Crystal  Symmetry  Theory  Result
PtIn6Si2O9  Fm-3m  r²SCAN  conduction-band density-of-states effective mass 0.83 m_0; effective density of states in the conduction band at 300 K 1.9e+19 per cm³; gap to the next-higher conduction band 1.33 eV; m_h* 3.1 m_0; hole DOS mass m_dh 14 m_0; effective density of states in the valence band at 300 K 1.4e+21 per cm³
VFeBeAl  F-43m  r²SCAN  conduction-band density-of-states effective mass 2.1 m_0; effective density of states in the conduction band at 300 K 7.8e+19 per cm³; gap to the next-higher conduction band 0.37 eV; m_h* 0.75 m_0; hole DOS mass m_dh 4.3 m_0; effective density of states in the valence band at 300 K 2.2e+20 per cm³
Ba2Cu(AsO4)2  P-1  r²SCAN  conduction-band density-of-states effective mass 22 m_0; effective density of states in the conduction band at 300 K 2.6e+21 per cm³; energy separation to the next conduction band of the same spin 1.89 eV; m_h* 36 m_0; hole DOS mass m_dh 18 m_0; effective density of states in the valence band at 300 K 2e+21 per cm³
Sr2YTaO6  P21/c  r²SCAN  conduction-band density-of-states effective mass 0.87 m_0; effective density of states in the conduction band at 300 K 2e+19 per cm³; gap to the next-higher conduction band 0.05 eV; m_h* 6.8 m_0; hole DOS mass m_dh 15 m_0; effective density of states in the valence band at 300 K 1.5e+21 per cm³